Computed values

| formula | space group | functional | result |
|---|---|---|---|
| MnAlCrO4 | Imma | r2SCAN+U | first moment of the normalized manganese partial phonon density of states 216 1/cm; first moment of the normalized aluminum partial phonon density of states 410 1/cm; first moment of the normalized chromium partial phonon density of states 326 1/cm; first moment of the normalized oxygen partial phonon density of states 494 1/cm |
| AgBiSe3 | Cmcm | r2SCAN+rVV10 | first moment of the normalized silver partial phonon density of states 79 1/cm; first moment of the normalized bismuth partial phonon density of states 60 1/cm; first moment of the normalized selenium partial phonon density of states 117 1/cm |
| alpha-NbO2 | I4_1/a | r²SCAN | first moment of the normalized niobium partial phonon density of states 237 1/cm; first moment of the normalized oxygen partial phonon density of states 423 1/cm |
| CsSn | P-43n | r²SCAN | first moment of the normalized cesium partial phonon density of states 46 1/cm; first moment of the normalized tin partial phonon density of states 90 1/cm |
| CoInCrS3 | P2_1/m | r²SCAN | first moment of the normalized cobalt partial phonon density of states 188 1/cm; first moment of the normalized indium partial phonon density of states 45 1/cm; first moment of the normalized chromium partial phonon density of states 214 1/cm; first moment of the normalized sulfur partial phonon density of states 246 1/cm |
| Ba2ZrSnO6 | Fm-3m | r²SCAN | first moment of the normalized barium partial phonon density of states 103 1/cm; first moment of the normalized zirconium partial phonon density of states 237 1/cm; first moment of the normalized tin partial phonon density of states 221 1/cm; first moment of the normalized oxygen partial phonon density of states 380 1/cm |
| ordered In0.25Al0.75P | P-43m | r²SCAN | first moment of the normalized indium partial phonon density of states 128 1/cm; first moment of the normalized aluminum partial phonon density of states 304 1/cm; first moment of the normalized phosphorus partial phonon density of states 302 1/cm |
| Al2CrO5 | C2/c | r2SCAN+U | first moment of the normalized aluminum partial phonon density of states 414 1/cm; first moment of the normalized chromium partial phonon density of states 343 1/cm; first moment of the normalized oxygen partial phonon density of states 516 1/cm |
| SrZnSb | C2/m | r2SCAN+rVV10 | first moment of the normalized strontium partial phonon density of states 110 1/cm; first moment of the normalized zinc partial phonon density of states 122 1/cm; first moment of the normalized antimony partial phonon density of states 106 1/cm |
| YbPdH3 | Pm-3m | r²SCAN | first moment of the normalized ytterbium partial phonon density of states 80 1/cm; first moment of the normalized palladium partial phonon density of states 118 1/cm; first moment of the normalized hydrogen partial phonon density of states 811 1/cm |
| GeV2O4F2 | Pnma | r2SCAN+U | first moment of the normalized germanium partial phonon density of states 300 1/cm; first moment of the normalized vanadium partial phonon density of states 308 1/cm; first moment of the normalized oxygen partial phonon density of states 489 1/cm; first moment of the normalized fluorine partial phonon density of states 311 1/cm |
| PdGaCrO6 | P4_2nm | r²SCAN | first moment of the normalized palladium partial phonon density of states 270 1/cm; first moment of the normalized gallium partial phonon density of states 223 1/cm; first moment of the normalized chromium partial phonon density of states 309 1/cm; first moment of the normalized oxygen partial phonon density of states 482 1/cm |